First-principles data

Compound; Space group; System; Functional; Surface energy γ [J/m^2]
zinc-blende CdS; F-43m; (110) surface, 6.2 Å film; MACE-MPA-0 (machine-learned potential); 0.38